{"formula": "tetragonal CoNiV2", "sg": "P4/mmm", "xc": "r2SCAN", "permittivity at 633 nm (ε1)": -0.30, "permittivity at 633 nm (ε2)": 31}
{"formula": "monoclinic Ca2Mg4Zn3", "sg": "C2/m", "xc": "r2SCAN", "permittivity at 633 nm (ε1)": -22, "permittivity at 633 nm (ε2)": 19}
{"formula": "tetragonal BaGa3Ni", "sg": "I4mm", "xc": "r2SCAN", "permittivity at 633 nm (ε1)": -6.3, "permittivity at 633 nm (ε2)": 13}
{"formula": "orthorhombic Ag2CuGa8", "sg": "Immm", "xc": "r2SCAN", "permittivity at 633 nm (ε1)": -31, "permittivity at 633 nm (ε2)": 29}
{"formula": "MnPtCuZn", "sg": "F-43m", "xc": "r2SCAN", "permittivity at 633 nm (ε1)": -4.0, "permittivity at 633 nm (ε2)": 18}
{"formula": "HfZrSi", "sg": "P-62m", "xc": "r2SCAN", "permittivity at 633 nm (ε1)": -1.1, "permittivity at 633 nm (ε2)": 31}
{"formula": "VNiB", "sg": "Cmcm", "xc": "r2SCAN", "permittivity at 633 nm (ε1)": 2.3, "permittivity at 633 nm (ε2)": 25}
{"formula": "monoclinic Au6MgSc", "sg": "C2/m", "xc": "r2SCAN", "permittivity at 633 nm (ε1)": -7.8, "permittivity at 633 nm (ε2)": 20}
{"formula": "monoclinic InPdPt", "sg": "P21/m", "xc": "r2SCAN", "permittivity at 633 nm (ε1)": -6.3, "permittivity at 633 nm (ε2)": 14}
{"formula": "orthorhombic Ga9Pt2Y3", "sg": "Immm", "xc": "r2SCAN", "permittivity at 633 nm (ε1)": 3.7, "permittivity at 633 nm (ε2)": 25}
{"formula": "orthorhombic Ba2Bi2In", "sg": "Cmc21", "xc": "r²SCAN+rVV10", "permittivity at 633 nm (ε1)": 12, "permittivity at 633 nm (ε2)": 10}
{"formula": "tetragonal Ag4SbSe5", "sg": "I4/m", "xc": "r2SCAN", "permittivity at 633 nm (ε1)": 0.53, "permittivity at 633 nm (ε2)": 6.9}
{"formula": "orthorhombic Ga3GeSr2", "sg": "Fmmm", "xc": "r2SCAN", "permittivity at 633 nm (ε1)": 13, "permittivity at 633 nm (ε2)": 19}
{"formula": "Ba2Pd4InGe", "sg": "P-3m1", "xc": "r2SCAN", "permittivity at 633 nm (ε1)": -1.9, "permittivity at 633 nm (ε2)": 8.0}
{"formula": "tetragonal Cu2FePd3", "sg": "P4/mmm", "xc": "r2SCAN", "permittivity at 633 nm (ε1)": -12, "permittivity at 633 nm (ε2)": 24}
{"formula": "tetragonal AgHfZr4", "sg": "P4/mmm", "xc": "r2SCAN", "permittivity at 633 nm (ε1)": -7.0, "permittivity at 633 nm (ε2)": 22}
{"formula": "LaMnRuGe2", "sg": "I-4m2", "xc": "r2SCAN", "permittivity at 633 nm (ε1)": 3.4, "permittivity at 633 nm (ε2)": 18}
{"formula": "orthorhombic AuBiSn2", "sg": "Cmcm", "xc": "r²SCAN+rVV10", "permittivity at 633 nm (ε1)": -17, "permittivity at 633 nm (ε2)": 28}
{"formula": "CaIr6Al12", "sg": "R-3m", "xc": "r2SCAN", "permittivity at 633 nm (ε1)": 6.3, "permittivity at 633 nm (ε2)": 11}
{"formula": "cubic BiMgRh", "sg": "F-43m", "xc": "r2SCAN", "permittivity at 633 nm (ε1)": -2.7, "permittivity at 633 nm (ε2)": 10}
{"formula": "tetragonal CoGe2LaNi", "sg": "I-4m2", "xc": "r2SCAN", "permittivity at 633 nm (ε1)": 1.5, "permittivity at 633 nm (ε2)": 13}
{"formula": "Ag3AuIn2", "sg": "Cmmm", "xc": "r2SCAN", "permittivity at 633 nm (ε1)": -23, "permittivity at 633 nm (ε2)": 13}
{"formula": "orthorhombic AsHfNi", "sg": "Pnma", "xc": "r2SCAN", "permittivity at 633 nm (ε1)": 6.4, "permittivity at 633 nm (ε2)": 20}
{"formula": "Ta2V3Mn", "sg": "P63/mmc", "xc": "r2SCAN", "permittivity at 633 nm (ε1)": 6.1, "permittivity at 633 nm (ε2)": 37}
{"formula": "Nb2VB2", "sg": "P4/mbm", "xc": "r2SCAN", "permittivity at 633 nm (ε1)": 3.8, "permittivity at 633 nm (ε2)": 26}
{"formula": "orthorhombic Au4Mn", "sg": "Immm", "xc": "r2SCAN", "permittivity at 633 nm (ε1)": -3.8, "permittivity at 633 nm (ε2)": 14}
{"formula": "La2ScPt4Sn3", "sg": "P-4m2", "xc": "r2SCAN", "permittivity at 633 nm (ε1)": 0.57, "permittivity at 633 nm (ε2)": 13}
{"formula": "tetragonal GaLa5Ru2", "sg": "I4/mcm", "xc": "r2SCAN", "permittivity at 633 nm (ε1)": -7.3, "permittivity at 633 nm (ε2)": 28}
{"formula": "orthorhombic BaRh2Sn", "sg": "Pmmn", "xc": "r2SCAN", "permittivity at 633 nm (ε1)": 1.3, "permittivity at 633 nm (ε2)": 15}
{"formula": "trigonal F6Hg3Nb", "sg": "P-31m", "xc": "r²SCAN+rVV10", "permittivity at 633 nm (ε1)": -5.6, "permittivity at 633 nm (ε2)": 0.92}
{"formula": "orthorhombic NiSSc2", "sg": "Cmcm", "xc": "r2SCAN", "permittivity at 633 nm (ε1)": -2.4, "permittivity at 633 nm (ε2)": 12}
{"formula": "cubic GaSr2Zn", "sg": "Fm-3m", "xc": "r2SCAN", "permittivity at 633 nm (ε1)": -5.7, "permittivity at 633 nm (ε2)": 14}